| formula | symmetry | case | functional | remark | result |
|---|---|---|---|---|---|
| Rb2CdCl2Br2 | I4/mmm | - | r2SCAN+D3(BJ)-ATM | - | calculated smallest direct gap 3.623 eV |
| Ag<sub>2</sub>Au<sub>3</sub> | C2/m, #12 | at p = 2 GPa | EAM (force field) | - | atomic volume 17 A^3/atom |
| Sr6YCr(BO3)6 | R-3 | neutral Cr vacancy, Cr-rich | r2SCAN+U | - | formation energy E<sub>f</sub> 9.0 eV |
| CaIr2Al9 | P6/mmm | - | r2SCAN meta-GGA | - | average QTAIM charge of Ca 1.43 e; average QTAIM charge of Ir -5.73 e; average QTAIM charge of Al 1.12 e |
| C<sub>6</sub>H<sub>7</sub>NS | P-1, #2 | - | r2SCAN+rVV10 | - | calculated electronic band gap 2.5 eV |
| Hg<sub>2</sub>Mg<sub>2</sub>SSe<sub>3</sub> | P3m1, #156 | - | HSE06 hybrid DFT | - | frequency of the lowest Γ-point optical mode (negative values denote imaginary frequencies) 22.47 cm-1 |
| cubic Ca<sub>2</sub>Si | - | absolute temperature 300 K | r2SCAN meta-GGA | - | frequency ω at which the normalized cumulative κ<sub>L</sub> reaches 50% 87 cm-1; frequency ω at which the normalized cumulative κ<sub>L</sub> reaches 90% 168 cm-1 |
| RbNaLiAs | R3m | - | r2SCAN+rVV10 | - | energy above hull (E<sub>hull</sub>) 56 meV per atom; cohesive energy E<sub>c</sub> 2.21 eV atom⁻¹; ρ 2.64 g/cm3 |
| SnZn3Te4 | P-43m | - | r2SCAN meta-GGA | - | atomic volume 33 A^3/atom |
| Al0.6875Ga0.3125N/Al0.4375Ga0.5625N on Al0.625Ga0.375N(0001) | - | - | HSE06 + SOC | this method failed a lab check: barrier for holes | valence band lineup (first layer measured from the second layer) -0.180 eV |
| Br<sub>6</sub>CdRb<sub>4</sub> | R-3c, #167 | (01-12) slab, terminated by Br over Rb, from the bulk band edges | r2SCAN+rVV10 | - | surface ionization energy 7.3 eV |
| FrMnSe<sub>3</sub>Y | Cmcm, #63 | - | r2SCAN+rVV10 shifted to the HSE06 gap | - | refractive index along the a axis at 589 nm 2.45; real part of the refractive index for E ∥ b at 589 nm 2.27; refractive index at 589 nm for light polarized along c 2.49 |